Computed values

PET-OMat-S (machine-learned potential) predicts that ZrAuZn in P63/mmc has a cell volume (Z = 2) of 107.2 Å³.
r2SCAN meta-GGA predicts that HfTiRh2 in P4/mmm has a conventional cell volume of 63.96 Å³, a number of atoms in the cell of 4 and a volume per atom of 15.99 Å³.
r2SCAN meta-GGA predicts that lithium tantalate (LiTaO<sub>3</sub>) in #160 has a cell volume V (hexagonal axes) of 184.0 Å³, a number of formula units Z of 3 and a volume per atom of 12.27 Å³.
PW91 gives ZrGeO4 in Cmmm a conventional cell volume of 137.3 Å³, a number of formula units Z of 2 and a volume per atom of 11.45 Å³.
PET-OMat-S (machine-learned potential) gives Li<sub>2</sub>LaNi in #63 (remark: doubtful: it relaxed to a cell whose proportions differ from the given one's by over 8%) a unit cell volume of 325.6 Å³ and a number of atoms in the cell of 16.
PET-OMat-S (machine-learned potential) gives face-centered cubic erbium a volume of the unit cell (4 atoms) of 121.7 Å³.
r2SCAN meta-GGA gives Ba<sub>2</sub>Cu<sub>2</sub>AsSb in #51 a volume of the conventional unit cell of 326.8 Å³ and a number of formula units Z of 2.
MACE-MPA-0 (machine-learned potential) predicts that HoAgTe<sub>2</sub> in #141 has a volume of the conventional unit cell of 482.4 Å³, a number of atoms in the cell of 16 and a volume per atom of 30.15 Å³.
DFT (PBEsol) gives Te in P4/mmm a volume of the unit cell (1 atom) of 31.26 Å³.
r2SCAN meta-GGA predicts that YbAg<sub>2</sub> in #74 has a conventional cell volume (12 atoms) of 267.1 Å³.
r2SCAN meta-GGA predicts that Gd<sub>2</sub>AgSi<sub>3</sub> in #44 has a unit cell volume of 242.9 Å³, a number of atoms in the cell of 12 and a volume per atom of 20.24 Å³.
DFT (PBEsol) gives Cu3Au-type Cu<sub>3</sub>Pt a cell volume V (4 atoms) of 49.32 Å³.
r2SCAN meta-GGA predicts that Be3Sb2O6 in I-43m has a cell volume of 517.9 Å³ and a number of formula units Z of 4.
r2SCAN meta-GGA predicts that La<sub>2</sub>Au<sub>4</sub>Ga<sub>3</sub>Sn in #115 has a unit cell volume (Z = 1) of 217.3 Å³.
DFT (PBEsol) predicts that TiCoSi in P4/nmm has a volume of the conventional unit cell (6 atoms) of 77.70 Å³.
r2SCAN meta-GGA gives PbTh2O2 in P-3m1 a unit cell volume (5 atoms) of 110.3 Å³.